First-principles data

According to r2SCAN, Ta3Sb(PO4)6 (R3, #146) (remark: signs depend on the cell's orientation) has a second-order non-linear optical coefficient d33 of 1.75 pm/V, a second-order non-linear optical coefficient d22 of -1.64 pm/V, a second-order non-linear optical coefficient d31 of -0.94 pm/V and a second-order non-linear optical coefficient d11 of -0.48 pm/V.
According to MACE-MPA-0+D3(BJ) (machine-learned potential), Cu2Sc2SeSTe2 (C2, #5) has a lowest zone-centre optic mode frequency (negative when imaginary) of 60.46 cm^-1.
According to HSE06 + spin-orbit coupling, the interface of HgxCd1−xTe (x = 0.6875) with CdxMg1−xTe (x = 0.875), coherently strained to (001)-oriented CdTe has a conduction-band offset (Cd0.875Mg0.125Te minus Hg0.6875Cd0.3125Te) of 0.938 eV, a valence-band offset (Hg0.6875Cd0.3125Te minus Cd0.875Mg0.125Te) of 0.407 eV, a theoretical energy gap of Hg0.6875Cd0.3125Te of 0.105 eV and a theoretical energy gap of Cd0.875Mg0.125Te of 1.45 eV.
At the r2SCAN level, Sr4SbPBr2 (I-4m2) (at 1 GPa) shows a lowest zone-centre optic mode frequency (negative when imaginary) of 43.70 cm^-1, an ε_∞ (isotropic average) of 5.630 and a directionally averaged long-wavelength refractive index of 2.373.
At the r²SCAN+rVV10 level, BaAgBi2 (P4/nmm) shows an unscreened free-carrier plasma energy ħω_p of 4.18 eV, a smallest principal Drude plasma energy ħω_p of 1.87 eV, a lowest plasmon frequency of 2.13 eV, an extent of the optically clear region above the plasmon energy of 0.00 eV, a solar absorptivity of the opaque material of 44 % and a VLT (10 nm film) of 68 %.
According to HSE06 + spin-orbit coupling, Zr2Pd2AlSb (I-42d, #122) has an undoped electrical conductivity over relaxation time at 600 K of 0.0064 ×10¹⁸ per Ω m s and an undoped electrical conductivity over relaxation time at 900 K of 0.16 ×10¹⁸ per Ω m s.
At the HSE06 level, the (001) face of KInGe2O6 (C2/c, #15) (5.4 Å film) shows a theoretical minimum direct band gap of 2.597 eV.
At the r2SCAN level, Fe3Ni4Al (I4/mmm) shows a magnetic polarization J of 1.41 T and a spin polarisation P(E_F) of -36 %.